First-principles data

formula, space group, method, result
SrAg2In2, "I4/mmm, #139", DFT (r2SCAN), hull distance 51 meV atom⁻¹; E_coh 2.79 eV atom⁻¹; Fermi-level density of states 0.46 per eV per atom; γ_bare 5.40 mJ/(mol K²); mass density 6.96 g cm⁻³
Sc4Mg3Al, "R-3m, #166", DFT (r2SCAN), hull distance 7 meV atom⁻¹; E_coh 3.27 eV atom⁻¹; Fermi-level density of states 0.90 per eV per atom; γ_bare 16.96 mJ/(mol K²); mass density 2.63 g cm⁻³
Sc3Zn7Al2, R-3m, DFT (r2SCAN), hull distance 53 meV atom⁻¹; E_coh 2.80 eV atom⁻¹; Fermi-level density of states 0.62 per eV per atom; γ_bare 17.5 mJ/(mol K²); mass density 5.47 g cm⁻³
Ca5Zn4, "C2/m, #12", DFT (r2SCAN), hull distance 23 meV atom⁻¹; E_coh 2.01 eV atom⁻¹; Fermi-level density of states 0.77 per eV per atom; γ_bare 16.29 mJ/(mol K²); mass density 3.07 g cm⁻³
VAu, "C2/m, #12", DFT (r2SCAN), hull distance 107 meV atom⁻¹; E_coh 4.09 eV atom⁻¹; Fermi-level density of states 0.60 per eV per atom; γ_bare 2.84 mJ/(mol K²); mass density 12.97 g cm⁻³; formation energy E_f calculated with spin–orbit coupling (SOC) -0.059 eV atom⁻¹
ScPd6Bi, P4/mmm, DFT (r2SCAN), hull distance 0.0 meV atom⁻¹; E_coh 4.43 eV atom⁻¹; Fermi-level density of states 0.23 per eV per atom; γ_bare 4.32 mJ/(mol K²); mass density 11.28 g cm⁻³; formation energy E_f calculated with spin–orbit coupling (SOC) -0.537 eV atom⁻¹
Y4PdAl12, "Im-3m, #229", DFT (r2SCAN), hull distance 7 meV atom⁻¹; E_coh 4.30 eV atom⁻¹; Fermi-level density of states 0.25 per eV per atom; γ_bare 10.0 mJ/(mol K²); mass density 4.07 g cm⁻³
K2Na2AcO4, "C2/m, #12", DFT (r2SCAN), hull distance 71 meV atom⁻¹; E_coh 3.96 eV atom⁻¹; Fermi-level density of states 0.60 per eV per atom; γ_bare 12.78 mJ/(mol K²); mass density 3.92 g cm⁻³; formation energy E_f calculated with spin–orbit coupling (SOC) -1.892 eV atom⁻¹